DFT (r2SCAN) predicts that trigonal La3CO2 (P-3m1) has an elastic shear modulus of 54 GPa and a modulus of elasticity in tension of 138 GPa.
r²SCAN+rVV10 gives monoclinic C6H20I4N2O2Pb (P21/c) a number of electrons in occupied 5p states per I atom of 5.5 and an occupied I 5p band centre relative to the VBM of -1.23 eV.
DFT (r2SCAN) predicts that tetragonal Fe2NiGaN (P4/mmm) has a principal EFG component V_zz at the Ga site of -2.67 ×10²¹ V/m², a η_Q(Ga) of 0.00, a magnitude of the Ga quadrupole coupling constant of 11.0 MHz, a highest-frequency Ga NQR line of 5.51 MHz, a principal EFG component V_zz at the N site of 0.99 ×10²¹ V/m² and a η_Q(N) of 0.00.
r²SCAN+rVV10 gives triclinic GaPTeS3 (P1) an elastic constant C11 of 51.4 GPa, an elastic constant C12 of 5.1 GPa, an elastic constant C13 of 28.2 GPa, an elastic constant C22 of 39.0 GPa, an elastic constant C23 of 25.3 GPa and an elastic constant C33 of 46.0 GPa.
DFT (r2SCAN) gives tetragonal Y2MnAlC (P4/mmm) an incompressibility of 88 GPa.
DFT (r2SCAN) predicts that hexagonal BaAuO2 (P63/mmc) has a ρλ product along the least favorable axis of 63.1 ×10⁻¹⁶ Ω m² and a transport spin polarization P_t of -100 %.
DFT (r2SCAN) gives tetragonal In3AlP4 (I-42m) (-0.8% isotropic strain within the (100) plane) a lowest zone-centre optic mode frequency (negative when imaginary) of 77.19 1/cm, a mean clamped-ion dielectric constant of 8.893 and a direction-averaged n(0) of 2.982.
r²SCAN with HSE06 band edges gives a-ZrO2 with a Ru3Ti overlayer (remark: a learned potential made the glass; doubtful) a p-type Schottky barrier of 3.63 eV.
DFT (r2SCAN) gives orthorhombic PdPtGe4 (Pnc2) an interband part of Im ε(ω) at a photon energy of 3 eV of 19 and an interband part of Im ε(ω) at a photon energy of 5 eV of 10.
DFT (r2SCAN) predicts that NiRu2Ga3 (P4/mmm) has an elastic constant C11 of 308 GPa, an elastic constant C12 of 150 GPa, an elastic constant C13 of 152 GPa, an elastic constant C33 of 329 GPa, an elastic constant C44 of 98.5 GPa and an elastic constant C66 of 117 GPa.
r²SCAN+rVV10 with HSE06 band edges gives Fe substituting for Sr in monoclinic Sr6SeS5 (C2/m) (crystallographic position 8j, x/a = 0.25, y/b = 0.33, z/c = 0.75) a FWHM at 300 K of the luminescence from electron capture by a centre of charge +1 of 0.44 eV.
r²SCAN+rVV10 gives CrB-type TaB(111) grown on skutterudite IrAs3(110) a shortest distance across the interface of 2.10 angstrom and an interface dipole potential of -0.74 eV.